First-principles data

compound & space group & method & result \\
\hline
PdY2 & No. 62 & DFT-r2SCAN & cell volume V 306.2 Å³; number of formula units Z 4 \\
CRe2 & No. 194 & DFT-r2SCAN & cell volume V (6 atoms) 69.06 Å³ \\
AlGe2In & No. 123 & optB88-vdW & cell volume V 86.51 Å³; number of formula units Z 1 \\
MgO2SV & No. 123 & MACE-MPA-0 (machine-learned potential) & cell volume V (5 atoms) 74.47 Å³ \\
Mg2Se4Sn & No. 121 & PET-OMat-S (machine-learned potential) & cell volume V 416.0 Å³; number of formula units Z 2 \\
Al2Ru4TaTi & No. 123 & DFT-HSE06 & cell volume V (8 atoms) 112.3 Å³ \\
HfN4Ti2Zr & No. 10 & DFT-r2SCAN & cell volume V 85.60 Å³; number of formula units Z 1 \\
Ba2F2Se & No. 139 & PET-MAD-S 1.6+D3(BJ) (machine-learned potential) & cell volume V (10 atoms) 241.2 Å³; volume per atom 24.12 Å³ \\
BaBeC3 & No. 129 & r2SCAN+rVV10 & cell volume V 195.5 Å³; number of atoms in the cell 10; volume per atom 19.55 Å³ \\
AlGaIn2N4 & No. 6 & DFT-PBE & cell volume V 107.7 Å³; number of atoms in the cell 8 \\
Cl4K2NaRb & No. 10 & DFT (LDA) & cell volume V 220.2 Å³; number of formula units Z 1 \\
Al3RhTi2 & No. 65 & DFT-r2SCAN & cell volume V 181.8 Å³; number of atoms in the cell 12; volume per atom 15.15 Å³ \\
Ga2H7Na & No. 14 & DFT-r2SCAN & cell volume V (Z = 2) 313.2 Å³ \\
MgCuSb & P63/mmc & DFT-r2SCAN & cell volume V (Z = 2) 122.3 Å³; volume per atom 20.39 Å³ \\
SSeSnZn & No. 187 & optB88-vdW & cell volume V 244.5 Å³; number of atoms in the cell 8; volume per atom 30.56 Å³ \\
Sr2Rh3Zn & R-3m & r2SCAN+rVV10 & cell volume V (hexagonal axes, Z = 3) 338.2 Å³ \\
Cu2O4ScY & No. 164 & r2SCAN+D3(BJ) & cell volume V 111.2 Å³; number of atoms in the cell 8 \\
Pb & Pm-3n & rSCAN & cell volume V (8 atoms) 256.8 Å³; volume per atom 32.10 Å³ \\
AtI3N4Zr4 & No. 42 & PET-MAD-S 1.6+D3(BJ) (machine-learned potential) & cell volume V 1171 Å³; number of formula units Z 4 \\
C3MoSi2 & No. 44 & DFT-PBE & cell volume V 136.0 Å³; number of atoms in the cell 12 \\
Sc2Si9C9O4 & P3m1 & r2SCAN+rVV10 & cell volume V (Z = 1) 253.0 Å³ \\
MoO5Sc2 & No. 194 & DFT-r2SCAN & cell volume V 184.8 Å³; number of atoms in the cell 16 \\
Fe2GeMn2SiV2 & No. 115 & DFT-r2SCAN & cell volume V 89.12 Å³; number of formula units Z 1 \\
As8Au3Nd10O10 & No. 87 & DFT-r2SCAN & cell volume V (62 atoms) 1250 Å³ \\